First-principles data

r2SCAN with HSE06 band edges gives Mg on Si's site in Na2MgSi5O12 (P2/c) (site 2f at 0.5 0.85 0.25, in the growth that favours it most) (remark: further charges may be stable) a formation energy with Fermi level at valence band top (charge -1) of 3.93 eV and a formation energy with Fermi level at valence band top (charge -2) of 6.40 eV. r2SCAN with HSE06 band edges predicts that a nickel atom occupying a cobalt lattice site in silver cobalt oxide (AgCoO2) (#194) (in the growth that favours it most) has a formation energy with Fermi level at valence band top (charge +1) of -1.02 eV, a formation energy with Fermi level at valence band top (charge 0) of 0.25 eV and a formation energy with Fermi level at valence band top (charge -1) of 2.02 eV. r2SCAN with HSE06 band edges predicts that La on Sr's site in Sr2(NO3)(OH)3 (P-62m) (in equilibrium with the phases into which the crystal would decompose) (remark: further charges may be stable) has a formation energy with Fermi level at valence band top (charge +1) of -2.04 eV. r2SCAN+rVV10 with HSE06 band edges predicts that Mo vacancy in Mo2Se3S (P3m1) (site 1b at 1/3 2/3 0.49, in the growth that favours it most) has a formation energy with Fermi level at valence band top (charge +2) of 3.97 eV, a formation energy with Fermi level at valence band top (charge +1) of 3.48 eV, a formation energy with Fermi level at valence band top (charge 0) of 3.63 eV, a formation energy with Fermi level at valence band top (charge -1) of 4.16 eV, a formation energy with Fermi level at valence band top (charge -2) of 5.18 eV and a formation energy with Fermi level at valence band top (charge -3) of 6.52 eV.